- Ba3P4 (Fdd2): r2SCAN+rVV10 rms displacement along one axis at 298 K (Ba) 0.111 Å, rms displacement along one axis at 298 K (P) 0.105 Å
- In2MnF8 (C2/m): r2SCAN+U rms displacement along one axis at 298 K (Mn) 0.092 Å, rms displacement along one axis at 298 K (In) 0.085 Å, rms displacement along one axis at 298 K (F) 0.127 Å
- SmBr3 (Cmcm): r2SCAN+rVV10 rms displacement along one axis at 298 K (Sm) 0.110 Å, rms displacement along one axis at 298 K (Br) 0.119 Å
- L12 Ag3Mg: DFT (r2SCAN) rms displacement along one axis at 298 K (Mg) 0.106 Å, rms displacement along one axis at 298 K (Ag) 0.101 Å